Computed values

Au2Rb2Cs2PAs (Pm) / PBEsol / unit cell volume 263.0 Å³ / number of formula units Z 1 / volume per atom 32.88 Å³
Sc3PTe2 (I4/mmm) / TM / unit cell volume 274.0 Å³ / number of formula units Z 2